Calculated properties

r2SCAN+U predicts that the (301) surface of MnO in I-4m2 (remark: may be polar) has a surface energy of 1.3 J/m2.
r2SCAN+rVV10 gives Ba2AuZrS5 in Cmc21 a states at the Fermi level of 0.16 per eV per atom.
r2SCAN with HSE06 band edges gives a vacant Mg site in Bi2MgO5 in Pbca (remark: further charges may be stable) a transition level above valence band (+3/0) of 0.87 eV, a transition level below conduction band (+3/0) of 0.79 eV, a transition level above valence band (0/-2) of 1.09 eV and a transition level below conduction band (0/-2) of 0.57 eV.
r²SCAN gives the (101) surface of MnAlSi in I4mm (ending in Si over Mn and, on the other side, ending in Al over Mn) a mean surface energy of 2.76 J/m² and a mean tensile surface stress averaged over directions of 1.7 N/m.
r2SCAN+rVV10 with HSE06 band edges gives a hexagonal CdS(11-20)/cubic BaF2(111) junction a valence offset (film less substrate) of 3.06 eV and a conduction offset (film less substrate) of -3.58 eV.
r2SCAN + SOC predicts that Cs4KI5 in I4/mmm has a valence spin splitting of 0.00 meV, a valence spin splitting coefficient α of 0.00 eV Å, a conduction spin splitting of 0.00 meV and a conduction spin splitting coefficient α of 0.00 eV Å.
r2SCAN + SOC predicts that n-type conduction in F6LiP in R-3 has a Seebeck coefficient at 900 K (doping 1e+18 per cm³) of -604 μV/K, a Seebeck coefficient at 900 K (doping 1e+19 per cm³) of -406 μV/K, a Seebeck coefficient at 900 K (doping 1e+20 per cm³) of -216 μV/K and a Seebeck coefficient at 900 K (doping 1e+21 per cm³) of -71 μV/K.
r2SCAN and r2SCAN+rVV10 predicts that Hg2O3Te in Pma2 has a largest electrons' part of the Pockels coefficient of 2.05 pm/V.
r²SCAN predicts that Hf3O8Sn in P2 has a vibrational free energy (50 K) of 67 meV/atom, a vibrational free energy (100 K) of 65 meV/atom, a vibrational free energy (200 K) of 56 meV/atom, a vibrational free energy (298 K) of 40 meV/atom, a vibrational free energy (600 K) of -46 meV/atom and a vibrational free energy (1000 K) of -215 meV/atom.
r2SCAN and r2SCAN+rVV10 gives NH4AsO2 in P21/c a highest polar longitudinal frequency of 3230 cm-1.
GGA-PBEsol gives CdPb3Se4 in Pm-3m a volume of 27 Å³/atom.
r2SCAN+rVV10 gives amorphous Al60Zn27P13 oxide (remark: a learned potential made the glass) a mean Born charge (Al) of 2.73 e, a mean Born charge (O) of -1.78 e, a mean Born charge (P) of 3.52 e and a mean Born charge (Zn) of 2.06 e.
r2SCAN+U gives Mg6MnVO8 in P4/mmm (at 300 K) a lattice thermal conductivity (a) of 28 W/(m K), a lattice thermal conductivity (b) of 28 W/(m K) and a lattice thermal conductivity (c) of 24 W/(m K).
r2SCAN+rVV10 predicts that BiPt2Sr2 in C2/c has a field gradient Vzz (Sr) of 5.42 ×10²¹ V/m², a field gradient's asymmetry (Sr) of 0.77, a quadrupole coupling size (Sr) of 39.9 MHz, a highest NQR line (Sr) of 6.33 MHz, a field gradient Vzz (Bi) of 33.6 ×10²¹ V/m² and a field gradient's asymmetry (Bi) of 0.41.
r2SCAN+rVV10 predicts that AgBr6Hg2Pa in P-3m1 has an electron density of states mass of 26 m_e, an effective density of conduction states at 300 K of 3.3e+21 per cm³, a distance to the next conduction band of 0.25 eV, a hole mass of 1.6 m_e, a hole density of states mass of 4.0 m_e and an effective density of valence states at 300 K of 2e+20 per cm³.
HSE06 gives the neutral Ar interstitial in Ba2Mg4SbSn3 in P-4m2 (30-atom cell) (remark: doubtful) a density of states within about 0.4 eV of the Fermi level of 0.197 states/eV per atom.